HfTa2 (P63/mmc, #194) by DFT-r2SCAN -> phonon energy at which the cumulative resistivity at 77 K reaches 50% of its total 9.4 meV
WAlB (Cmcm, #63) by DFT-r2SCAN -> phonon energy at which the cumulative resistivity at 77 K reaches 50% of its total 17 meV
BaGe6 (Cmcm, #63) by DFT-r2SCAN -> phonon energy at which the cumulative resistivity at 77 K reaches 50% of its total 8.9 meV
Pt4Si (P4/nmm, #129) by DFT-r2SCAN -> phonon energy at which the cumulative resistivity at 77 K reaches 50% of its total 11 meV